Calculated properties

[r²SCAN+SOC] YAuAl₂ (Cmcm): cell volume V (Z = 4) = 307.8 Å³
[DFT (LDA)] Rb₂OsBr₆ (Fm-3m): cell volume V (Z = 4) = 1016 Å³
[GFN1-xTB (tight binding)] W₃MoS₈ (P-6m2): cell volume V = 205.7 Å³, number of formula units Z = 1
[DFT-r2SCAN] VW₂ (P-3m1): cell volume V = 45.02 Å³, number of atoms in the cell = 3, volume per atom = 15.01 Å³
[r²SCAN+rVV10] TlIrOCl₄ (C2/m): cell volume V = 302.8 Å³, number of atoms in the cell = 14
[PET-OMat-S (machine-learned potential)] TaV3Cu4 (Pmm2): cell volume V (Z = 1) = 107.2 Å³
[DFT-r2SCAN] CdMnSe2 (P-3m1) (remark: not the ground state): cell volume V = 87.07 Å³, number of atoms in the cell = 4, volume per atom = 21.77 Å³
[DFT-PBE] L12 PtFe3 (Pm-3m): cell volume V = 52.14 Å³, number of formula units Z = 1, volume per atom = 13.03 Å³
[PET-OMAD-S (machine-learned potential)] ScHf2VC4 (P2/m): cell volume V = 89.97 Å³, number of formula units Z = 1
[DFT-r2SCAN] ScHf₃Ru₄ (Pmmm): cell volume V = 133.7 Å³, number of atoms in the cell = 8
[DFT-PBEsol] HfW₂Si₆ (C222): cell volume V = 254.1 Å³, number of formula units Z = 2
[DFT-r2SCAN] Th2AsO3 (I4/mmm): cell volume V (24 atoms) = 423.4 Å³